DFT results

Crystal; Symmetry; System; Method; Remark; top zone-centre optical mode [cm-1]
NaBiHf₂O₆; No. 146; -; DFT (r2SCAN); without LO-TO splitting; 798
ordered Mg₀.₄Cd₀.₆Se; No. 166; +3.6% shear deformation between [11̄00] and [112̄0]; hybrid DFT (HSE06); without LO-TO splitting; 301
Ti7AlN2; Fm-3m; -; DFT-PBEsol; without LO-TO splitting; 642
CaMg₂N₂O₈; No. 147; -; MACE-MPA-0 (machine-learned potential); without LO-TO splitting; 977
KLi₂As; No. 59; -; DFT (r2SCAN); without LO-TO splitting; 449
Lu₂AsBi; No. 166; -1.2% (0001) biaxial strain; CHGNet 0.3.0 (machine-learned potential); "doubtful: it relaxed to a cell whose proportions differ from the given one's by over 8%; without LO-TO splitting"; 150
SrAg2Ga; R-3m; +1.6% uniaxial strain along [1-100], other dimensions held; hybrid DFT (HSE06); without LO-TO splitting; 162
Al4Se3S3; Cm; -1% uniaxial strain along [001]; r²SCAN+D3(BJ); without LO-TO splitting; 514